Calculated properties

| crystal | space group | case | functional | remark | result |
|---|---|---|---|---|---|
| MgFeGe | P4/nmm | - | r²SCAN | - | bulk elastic modulus 87 GPa |
| La2Ir2Ni | Immm | (001) plane strained biaxially by +1.5% | PET-OMat-S (machine-learned potential) | - | lowest optical-branch frequency at the BZ center (negative for an imaginary mode) 60.51 cm^-1 |
| Sn3Ge4C | P3m1 | - | HSE03 | - | DOS near E_F (about ±0.2 eV) 0.099 states/eV per atom |
| BaBeNpN3 | P-1 | - | HSE06 | - | calculated band-gap energy 1.95 eV |
| Na3BP2 | P2_1/c | substitutional Si on the B site (Si_B) | DD-RSH-CAM | - | donor level (+1/0) above E_v 1.35 eV; donor level (+1/0) below E_c 1.92 eV; acceptor level (0/−1) above E_v 1.90 eV; acceptor level (0/−1) below E_c 1.37 eV; double acceptor level (−1/−2) above E_v 3.15 eV; double acceptor level (−1/−2) below E_c 0.12 eV |
| Rh2Al3 | P-3m1 | - | HSE06 | - | calculated band-gap energy 0.00 eV |
| Sn4GeTe5 | I4 | electrons | r²SCAN+SOC | The undoped crystal's own electrons and holes change the coefficient by 10 μV/K or more up to 10¹⁹ per cm³ at 600 K and up to 10²⁰ at 900 K, and the second set's often at heavier doping and lower temperature too. Those values, of which some even have their sign reversed, hang on the gap, and on giving electrons and holes the same relaxation time. r2SCAN usually makes a gap too narrow. HSE06 gives these bands a gap of 0.35 eV | maximum S²σ/τ at 300 K 34 ×10¹⁰ W/(m K² s); maximum S²σ/τ at 600 K 110 ×10¹⁰ W/(m K² s); maximum S²σ/τ at 900 K 190 ×10¹⁰ W/(m K² s) |
| Fe3InPb2 | Cmmm | - | PET-OMat-S (machine-learned potential) | - | bulk elastic modulus 72 GPa |
| La2ZnPtO6 | R-3 | - | r²SCAN | - | square root of the c-axis mean-square displacement (MSD) of La at 298 K 0.087 Å; La RMS displacement ⊥ c at 298 K 0.080 Å; square root of the c-axis mean-square displacement (MSD) of Zn at 298 K 0.075 Å; Zn RMS displacement ⊥ c at 298 K 0.073 Å; square root of the c-axis mean-square displacement (MSD) of Pt at 298 K 0.058 Å; Pt RMS displacement ⊥ c at 298 K 0.055 Å |
| Ca3Ga2Ge3O12 | Ia-3d | - | r²SCAN | - | dimensionless Fröhlich coupling strength for electrons 1.54; polaron binding energy for electrons 114 meV; polaron effective mass m*_p (electron) 0.47 m_0; valence-band Fröhlich constant 4.90; hole-polaron binding energy E_b 379 meV; effective mass of the hole polaron 14 m_0 |
| Hf5CoSn3 | P6_3/mcm | - | r²SCAN | - | ħω_p 2.84 eV; rms band velocity at the Fermi level 3.03 ×10⁵ m/s; λ × ρ_0 20.2 ×10⁻¹⁶ Ω m²; ħω_p,min 1.90 eV; maximum Drude plasma frequency 4.12 eV; resistivity × MFP along the best axis 10.1 ×10⁻¹⁶ Ω m² |
| K2NaTlF6 | Fm-3m | - | r²SCAN | - | conduction-band density-of-states effective mass 0.76 m_0; CB effective density of states at 300 K 1.7e+19 per cm³; energy distance from the lowest conduction band to the next 4.48 eV; effective mass (holes) 17 m_0; hole density-of-states effective mass 34 m_0; N_V (300 K) 5e+21 per cm³ |
| LiMoF6 | C2/m | - | HSE06 | - | calculated band-gap energy 2.19 eV |
| HSO3F | P2_12_12_1 | - | r²SCAN+rVV10 | - | elastic constant C11 25.1 GPa; elastic constant C12 5.8 GPa; elastic constant C13 4.5 GPa; elastic constant C22 17.4 GPa; elastic constant C23 9.3 GPa; elastic constant C33 59.9 GPa |
| Sc6BiAs2Se3 | C2/m | - | r²SCAN | - | 3d-projected local density of states at the Fermi level per eV per scandium atom 0.73; 6s-projected local density of states at the Fermi level per eV per bismuth atom 0.005; 6p-projected local density of states at the Fermi level per eV per bismuth atom 0.13; 4s-projected local density of states at the Fermi level per eV per arsenic atom 0.003; 4p-projected local density of states at the Fermi level per eV per arsenic atom 0.043; 4p-projected local density of states at the Fermi level per eV per selenium atom 0.061 |
| TiCo4Al3 | I4/mmm | (1 0 1) slab | r²SCAN | - | surface formation energy 2.68 J m⁻² |